Computed values

With r²SCAN+D3(BJ)-ATM, we obtain for Li2TeCl6 [P-31m, trigonal] a directional harmonic mean hole mass ⟨1/m_h*⟩⁻¹ of 1.752 m₀.
Calculations on C5H5ClISb [P21/m, monoclinic] with r²SCAN+D3(BJ) yield a directional harmonic mean hole mass ⟨1/m_h*⟩⁻¹ of 0.978 m₀.